Sr4CaTa3O12 in Im-3m | r2SCAN | field gradient Vzz (Sr) -0.48 ×10²¹ V/m² | field gradient's asymmetry (Sr) 0.00 | quadrupole coupling size (Sr) 3.52 MHz | highest NQR line (Sr) 0.587 MHz | field gradient Vzz (Ca) 0.00 ×10²¹ V/m² | field gradient Vzz (Ta) -54.2 ×10²¹ V/m²
CdZn4Se5 in I-4m2, V_Se, 4f site at (0, 0.5, 0.06) | HSE06 (remark: further charges may be stable) | transition level above valence band (+2/0) 0.98 eV | transition level below conduction band (+2/0) 1.13 eV
Mg2CrO2(BO3) in Pbam | r²SCAN+U | elastic constant (C11) 350 GPa | elastic constant (C12) 108 GPa | elastic constant (C13) 89.5 GPa | elastic constant (C22) 402 GPa | elastic constant (C23) 70.8 GPa | elastic constant (C33) 301 GPa
Cs2Pa3PuO12 in R-3m | r2SCAN | mean Bader charge (Cs) 0.93 e | mean Bader charge (Pa) 3.00 e | mean Bader charge (Pu) 2.79 e | mean Bader charge (O) -1.14 e
Na5CuO2S in P4/mmm | r2SCAN | energy above hull 0.0 meV/atom | cohesive energy 3.26 eV/atom | density 2.44 g/cm³
Rh5In7 in I4mm | r2SCAN | permittivity at 633 nm (ε1) -7.3 | permittivity at 633 nm (ε2) 17
Y2Ni2Si in C2/c | r2SCAN | width of hyperbolic range 0.00 eV | mean interband ε2 from 800 to 2500 nm 38
TlCuTiTe3 in P21/m, (010) surface, 3.9 Å film | HSE06 (remark: doubtful: it includes the strain energy of another functional's geometry) | surface energy 0.17 J/m²
Cs4PdGe2O7 in P-1 | r²SCAN shifted to the HSE06 gap | onset of direct absorption at 1 per μm 5.20 eV | calculated onset above band gap 1.24 eV | onset of direct absorption at 10 per μm 5.48 eV | direct absorption at 589 nm 0.00 per μm | efficiency of an ideal solar cell 0.5 μm thick by direct absorption 0.0 %
(010)-oriented MnSiO3 clinopyroxene surface, top layer MnO2, then Mn | r²SCAN+U | surface energy 0.91 J/m²
Hf4InGaO2 in P-6m2 | PBEsol (remark: without LO-TO splitting) | highest zone-center phonon frequency 454 cm⁻¹
KBi2SbO6 in R3, As_Sb, substituted fraction x = 1/4 | LDA (remark: doubtful: the cells may differ in a second way, such as a distortion that only some of them made, so their differences needn't come from the stated change) | calculated widest gap near the Fermi level 2.910 eV | calculated gap between filled and empty levels 2.910 eV
CoSnSe3 in P2_1/m | r²SCAN+rVV10 | field gradient Vzz (Co) 1.59 ×10²¹ V/m² | field gradient's asymmetry (Co) 0.38 | quadrupole coupling size (Co) 16.2 MHz | highest NQR line (Co) 3.41 MHz | field gradient Vzz (Sn) -4.73 ×10²¹ V/m² | field gradient's asymmetry (Sn) 0.16
C13H9BrN2O2 in P21 | r²SCAN+rVV10 | hole mass (along b) 4.4 m_e | hole mass (along a) 7.9 m_e
SrAuScSe3 in P2_1/m, hole-type charge carriers | r²SCAN+SOC (remark: The undoped crystal's own electrons and holes change the coefficient by 10 μV/K or more up to 10¹⁹ per cm³ at 300 K, up to 10²⁰ at 600 K and up to 10²⁰ at 900 K, and the second set's often at heavier doping and lower temperature too. Those values, of which some even have their sign reversed, hang on the gap, and on giving electrons and holes the same relaxation time. r2SCAN usually makes a gap too narrow. HSE06 gives these bands a gap of 0.50 eV) | Seebeck coefficient at 300 K (doping 1e+18 per cm³) 22 μV/K | Seebeck coefficient at 300 K (doping 1e+19 per cm³) 151 μV/K | Seebeck coefficient at 300 K (doping 1e+20 per cm³) 97 μV/K | Seebeck coefficient at 300 K (doping 1e+21 per cm³) 12 μV/K
Ba2LaMoO6 in C2/m | r²SCAN+U | Curie Weiss temperature -42 K